Computed values

r2SCAN meta-GGA predicts that O7P2PbTl2 (space group R32) has a bandgap (r2SCAN, SOC not included) of 2.99 eV. r2SCAN+D3(BJ) gives solid hydrogen peroxide (HO) (space group P4_12_12) a lowest optical phonon frequency at Γ (imaginary shown as negative) of 96.83 cm-1. r2SCAN meta-GGA gives Co5Ge (space group Cmme) an average volume per atom of 11 Å³/atom. r2SCAN+U predicts that O5SiV2 (space group Fddd) has an EFG V_zz (V) of -8.17 ×10²¹ V/m², a V-site field-gradient asymmetry parameter of 0.66, a magnitude of the V quadrupole coupling constant of 10.3 MHz, a frequency of the uppermost V NQR line of 2.10 MHz, an EFG V_zz (Si) of 1.11 ×10²¹ V/m² and a Si-site field-gradient asymmetry parameter of 0.03. AM05+U predicts that F3Np (space group P6_3/mmc) (remark: doubtful) has a DOS within ~0.2 eV of E_F of 1.323 states/eV per atom and a spin polarization near the Fermi level of 100 %. MACE-MPA-0 (machine-learned potential) predicts that ScTi3Ag4 (space group I4mm) has a lowest optical phonon frequency at Γ (imaginary shown as negative) of 66.82 cm-1. DD-PBE0 gives AuLaSe2 (space group C2/m) a calculated E_g^dir of 1.974 eV. r2SCAN with HSE06 band edges gives a H interstitial (H_{i}) in rutile (O2Ti) (remark: further charges may be stable) a zero-phonon line for hole capture in charge state 0 of 3.22 eV, a reorganisation energy λ for hole capture by a centre of charge 0 of 0.66 eV, a mean phonon energy of the q → q + 1 hole-capture transition with q = 0 of 83 meV, a lower limit on the Huang–Rhys factor for hole capture by a center of charge 0 of 8.0, a ΔE_b (classical, nonradiative hole capture, q = 0) of 2.47 eV and a photoluminescence peak energy for radiative recombination of a valence-band hole with the defect in charge state 0 of 2.56 eV. r2SCAN and r2SCAN+rVV10 predicts that SrSnS2 (space group P21/c) has an ε(0) of 18. r2SCAN meta-GGA predicts that Ca2Ir4MnSi3 (space group P-4m2) has a DOS at E_F with SOC of 0.35 per eV per atom and an atomisation energy per atom including spin-orbit effects of 5.57 eV atom⁻¹. r2SCAN meta-GGA predicts that Hf3Ir2Sn3 (space group P-62m) has an EFG V_zz (Sn) of -10.8 ×10²¹ V/m² and a Sn-site field-gradient asymmetry parameter of 0.01. evGW0@r2SCAN predicts that Li3O4Re (space group I-42m) has a calculated electronic band gap of 3.0 eV.